Simulation summary

According to r²SCAN with HSE06 band edges, the Sb vacancy in AlSnSbO6 (No. 163) (optimal growth conditions for forming the defect) (remark: further charges may be stable) has a defect formation energy of the -3 charge state for EF at the valence band edge of 17.20 eV, a defect formation energy of the -4 charge state for EF at the valence band edge of 20.74 eV and a defect formation energy of the -5 charge state for EF at the valence band edge of 24.67 eV.
At the r²SCAN level, Sc4Ag (No. 139) shows a R at λ = 450 nm of 43 %, a R at λ = 550 nm of 50 %, a R at λ = 633 nm of 47 % and a R at λ = 650 nm of 48 %.
According to r²SCAN+rVV10, rhombohedral Ni3S2(10-11) on top of orthorhombic AuSn4(010), coincidence cell 2 has a work of separation (WoS) of 0.896 J m⁻², a shortest distance across the interface of 2.57 Å and a contact potential Vc of 0.335 eV.
According to optB86b-vdW, the Cd2P3I (010) surface (No. 15) (13.9-Å-thick slab) (remark: doubtful: it includes the strain energy of another functional's geometry) has a surface energy γ of 0.91 J m⁻².
According to r²SCAN, TiPd2Au (No. 123) has an ε2^inter(3 eV) of 33 and an ε2^inter(5 eV) of 7.2.
At the HSE06+SOC level, LiBa2Si3 (No. 70) shows an undoped electrical conductivity over relaxation time along the c axis at 300 K of 0.0032 ×10¹⁸ per Ω m s, an undoped electrical conductivity over relaxation time along the c axis at 600 K of 0.26 ×10¹⁸ per Ω m s and an undoped electrical conductivity over relaxation time along the c axis at 900 K of 1.3 ×10¹⁸ per Ω m s.
At the r²SCAN level, Pd6GaGe (No. 121) shows a nearest-neighbour bond length d(Pd–Ge) of 2.48 Å and a nearest-neighbour bond length d(Pd–Ga) of 2.53 Å.
According to HSEsol, the BaMg2Si2 (100) surface (No. 139) (6.9-Å-thick slab) (remark: doubtful: it includes the strain energy of another functional's geometry) has a surface energy γ of 1.06 J m⁻².
At the r²SCAN+U+rVV10 level, Mo2NCl7 (P-1) shows a bulk/shear modulus ratio of 2.09, a longitudinal acoustic velocity of 2.64 km/s, a shear wave velocity of 1.43 km/s, a mean sound velocity vm of 1.59 km/s, a Debye temp. of 161 K and a minimum lattice thermal conductivity of 0.35 W m⁻¹ K⁻¹.
According to HSE03, Mo2Al (No. 164) has a frequency of the lowest Γ-point optical mode (negative values denote imaginary frequencies) of 196.5 1/cm.
According to r²SCAN, NaCaHoH6 (No. 174) has an electron DOS effective mass of 3.1 m_0, a conduction-band effective DOS at 300 K of 1.3e+20 cm⁻³, a ΔE to next CB of 0.59 eV, a mh of 1.8 m_0, a hole DOS mass mdh of 4.5 m_0 and a valence-band effective DOS at 300 K of 2.4e+20 cm⁻³.
According to SevenNet-0 (machine-learned potential), Sn4Ge3Si3 (Imm2) has a formation energy from the elements of 0.09 eV per atom.
According to BLYP, Sc6CN2 (No. 12) (remark: doubtful: it includes the strain energy of another functional's geometry) has a formation energy from the elements of -1.07 eV per atom.
According to HSE06, Ba2SrMgSe2S2 (Pm) (1 + 1 superlattice) has a formation energy from the elements of -1.97 eV per atom.
According to r²SCAN+SOC, conduction electrons in Bi6Ti3TeO18 (No. 1) has an absolute Seebeck coefficient S(T = 600 K) at doping level N = 1e+18 cm⁻³ of -640 μV K⁻¹, an absolute Seebeck coefficient S(T = 600 K) at doping level N = 1e+19 cm⁻³ of -442 μV K⁻¹, an absolute Seebeck coefficient S(T = 600 K) at doping level N = 1e+20 cm⁻³ of -247 μV K⁻¹ and an absolute Seebeck coefficient S(T = 600 K) at doping level N = 1e+21 cm⁻³ of -75 μV K⁻¹.
According to r²SCAN, AlSnTaO6 (No. 163) has a formation energy from the elements of -2.69 eV per atom.
At the r²SCAN+rVV10 level, cubic AlAs(110) covered by tetragonal CuAlSe2(110) (remark: this method missed its lab check) shows a conduction band discontinuity ΔEc (positive if higher in CuAlSe2) of 0.06 eV.
According to r²SCAN+U and HSE06, BiMoF6 (R-3) has a strongest IR peak position of 389 1/cm, an intensity of the strongest infrared line of 1462 km/mol, a sum of IR intensities of 3419 km/mol and an ωLO,max of 567 1/cm.
According to r²SCAN, RhRuO4 (No. 109) has an absorption cross section per unit volume of a small sphere in water from 400 to 700 nm of 19 μm²/μm³ and an absorption cross section per unit volume of a small sphere in water from 700 to 1350 nm of 9.7 μm²/μm³.
According to r²SCAN+D3(BJ), the pseudobrookite Sc2TiO5 (001) surface (5.0-Å-thick slab) has a surface ionization potential (IP) of 5.15 eV.
According to r²SCAN, Rh2PdSn2 (No. 127) has an ε2^inter(0.5 eV) of 41, an ε2^inter(0.75 eV) of 32, an ε2^inter(1 eV) of 27, an ε2^inter(1.25 eV) of 24, an ε2^inter(1.5 eV) of 18 and an ε2^inter(2 eV) of 13.
According to r²SCAN with HSE06 band edges, Mg on Al's site in BaAl4O7 (Pmn21) (site 4b at 0.25 0.18 0.47) has a (0/+) level relative to the valence band maximum of 0.95 eV, a donor ionization energy (0/+) of 5.11 eV, an acceptor ionization energy (-/0) of 1.29 eV and a (-/0) level's depth below the conduction band minimum of 4.77 eV.
At the r²SCAN level, Na2VO2(PO4) (No. 14) shows an incompressibility of 28 GPa.
According to HSE06, Na4Al2Sc2Te3Se5 (No. 8) has a harmonic mean of the directional hole effective masses of 0.427 m_0 and a mixing energy relative to Na2AlScTe4 and Na2AlScSe4 in the P2/m structure of 23.48 meV atom⁻¹.